Computed values

[RPBE against the same mixture relaxed again] tetragonal Sm-Y-Pt-Bi compound Sm3Y2Pt2Bi (I-42m, tetragonal), compare: mixture: RPBE energy relative to the mixture of competing phases = 23 meV atom⁻¹
[RPBE against the same mixture relaxed again] HfCo2B2 (I4/mmm), compare: mixture: RPBE energy relative to the mixture of competing phases = -60 meV atom⁻¹